Simulation summary

In experiments on the (110) surface of GaAs (F-43m), the surface ionisation energy is 5.5 eV (zinc blende, single crystal, (110) face, cleaved in UHV) and the surface electron affinity is 4.07 eV (single crystal, (110) face, photoelectric threshold minus gap). HSE06, as a correction to r²SCAN+rVV10 predicts that a zinc-blende GaAs(110) slab (F-43m, No. 216) has a surface ionization energy I from DFT-HSE06 of 5.27 eV and an E_vac − EC (HSE06) of 3.66 eV.

HSE06, as a correction to r²SCAN+rVV10 predicts that a ZnIn2GeN4(210) slab (Pc, No. 7) has a surface ionization energy I from DFT-HSE06 of 6.02 eV and an E_vac − EC (HSE06) of 4.24 eV.

HSE06, as a correction to r²SCAN+rVV10 gives the (010) surface of Zn4Te3Se (Pmm2) a surface ionization energy I from DFT-HSE06 of 5.60 eV and a surface hybrid-functional (HSE06) electron affinity at the most stable facet of 3.49 eV.